First-principles data

## L21 Co$_2$FeGa
r2SCAN meta-GGA results
contrast of the reflectance between polarisations at 555 nm: 0 points